r2SCAN meta-GGA predicts that Fe2Cu2Al3 (Cmmm) has a net magnetic moment μ of 0.00 μ_B/atom.
HSE06 hybrid DFT gives Zn4Be2As3N9 (Cmc21) a net magnetic moment μ of 0.00 μ_B/atom.